Task: estimate the r2SCAN result for ScHfCoCu in F-43m.
Answer: Curie point 303 K, magnetic transition temperature (MFA) 363 K, paramagnetic Curie temperature θ_p 363 K and spin wave (SW) bandwidth W_SW 171 meV